r2SCAN+rVV10 gives NbSCl3 (#2) a cell volume (Z = 2) of 252.9 Å³.
r2SCAN+rVV10 predicts that Rb3YF6 (#225) has a cell volume of 857.2 Å³ and a number of atoms in the cell of 40.
r²SCAN predicts that V4GaC2As (#187) has a cell volume of 94.40 Å³, a number of formula units Z of 1 and a volume per atom of 11.80 Å³.
PBE+U gives Y2NiO4 (#64) a cell volume of 347.8 Å³ and a number of formula units Z of 4.
r2SCAN+D3(BJ) gives ZrSeTe (#11) a cell volume of 172.6 Å³ and a number of formula units Z of 2.
r²SCAN gives Be4S3O (Amm2) a cell volume (16 atoms) of 205.6 Å³ and a volume per atom of 12.85 Å³.
r²SCAN predicts that TaNb5N6 (#8) has a cell volume of 260.7 Å³ and a number of atoms in the cell of 24.
rev-vdW-DF2 predicts that beryllium bromide (BeBr2) (#137) has a cell volume of 142.5 Å³, a number of formula units Z of 2 and a volume per atom of 23.75 Å³.